{"formula": "Ag2Hg2GeO5", "sg": "No. 13", "xc": "r2SCAN+rVV10", "unit cell volume (20 atoms) [Å³]": 310.4}
{"formula": "Li2ScTiB6", "sg": "No. 187", "xc": "r2SCAN", "unit cell volume (Z = 2) [Å³]": 202.8}
{"formula": "(C4H8O2)(I2)", "sg": "No. 12", "xc": "r2SCAN+D4", "unit cell volume (Z = 2) [Å³]": 406.1}
{"formula": "Hg3Zn", "sg": "Fm-3m", "xc": "PBE+D4", "unit cell volume [Å³]": 364.6, "number of atoms in the cell": 16}
{"formula": "ordered In0.5Ga0.5S", "sg": "No. 160", "xc": "r2SCAN+rVV10", "unit cell volume (hexagonal axes) [Å³]": 284.9, "number of atoms in the cell": 12}
{"formula": "cinnabar-phase CdTe", "xc": "PBEsol", "unit cell volume (6 atoms) [Å³]": 181.9, "volume per atom [Å³]": 30.32}
{"formula": "LaSeS", "sg": "No. 8", "xc": "MACE-MPA-0+D3(BJ) (machine-learned potential)", "unit cell volume (12 atoms) [Å³]": 321.2}
{"formula": "PuRu3C", "sg": "No. 221", "xc": "HSE06", "unit cell volume [Å³]": 70.05, "number of formula units Z": 1, "volume per atom [Å³]": 14.01}
{"formula": "PtPd5", "sg": "No. 12", "xc": "r2SCAN", "unit cell volume (Z = 2) [Å³]": 179.5}
{"formula": "LaPbAlTiO6", "sg": "No. 216", "xc": "MACE-MPA-0 (machine-learned potential)", "unit cell volume (Z = 4) [Å³]": 471.9}
{"formula": "Ti4WV3C4", "sg": "No. 160", "xc": "GFN1-xTB (tight binding)", "unit cell volume (hexagonal axes) [Å³]": 404.0, "number of formula units Z": 3, "volume per atom [Å³]": 11.22}
{"formula": "Cd4S3Se", "sg": "No. 139", "xc": "PET-MAD-S 1.6 (machine-learned potential)", "unit cell volume [Å³]": 334.1, "number of formula units Z": 2, "volume per atom [Å³]": 20.88}
{"formula": "ZrS2", "sg": "No. 166", "xc": "rVV10", "unit cell volume (hexagonal axes) [Å³]": 212.5, "number of formula units Z": 3, "volume per atom [Å³]": 23.62}
{"formula": "rhombohedral SbI3", "sg": "R-3", "xc": "PBEsol", "unit cell volume (hexagonal axes, Z = 6) [Å³]": 988.8}
{"formula": "Y3Fe4Ga4", "sg": "I-43m", "xc": "PET-OMat-S (machine-learned potential)", "unit cell volume [Å³]": 399.0, "number of atoms in the cell": 22}
{"formula": "Y5PdTe4", "sg": "No. 87", "xc": "r2SCAN+rVV10", "unit cell volume (20 atoms) [Å³]": 566.8, "volume per atom [Å³]": 28.34}
{"formula": "FeCuAl2", "sg": "No. 123", "xc": "r2SCAN", "unit cell volume (Z = 1) [Å³]": 50.16, "volume per atom [Å³]": 12.54}
{"formula": "C34H24Se2", "sg": "No. 15", "xc": "r2SCAN+D4", "unit cell volume (Z = 4) [Å³]": 2380}
{"formula": "corundum-type Mg4Ta2O9", "sg": "No. 165", "xc": "r2SCAN", "unit cell volume [Å³]": 322.3, "number of formula units Z": 2}
{"formula": "Cs6BiSbTe6", "sg": "No. 160", "xc": "PET-OMAD-S (machine-learned potential)", "unit cell volume (hexagonal axes) [Å³]": 1912, "number of formula units Z": 3}
{"formula": "Na5AuBr4", "sg": "No. 12", "xc": "PBEsol", "unit cell volume [Å³]": 521.4, "number of atoms in the cell": 20}
{"formula": "Si3As4", "sg": "I-43d", "xc": "PBEsol", "unit cell volume (Z = 4) [Å³]": 573.1}
{"formula": "Mg3Al", "sg": "No. 225", "xc": "revTPSS", "unit cell volume (16 atoms) [Å³]": 328.7}
{"formula": "Zr3S3Se2Te", "sg": "No. 146", "xc": "r2SCAN+D3(BJ)", "unit cell volume (hexagonal axes, Z = 3) [Å³]": 682.2}